1. Mn₃Ti₃S₈ in R3̄m: r2SCAN (remark: metallic, and in good metals electrons carry most of the heat) B/G ratio 2.70, longitudinal speed of sound 5.81 km s⁻¹, shear sound velocity 2.89 km s⁻¹, mean acoustic wave velocity 3.25 km s⁻¹, Θ_D 361 K, minimum lattice thermal conductivity 0.90 W/(m K)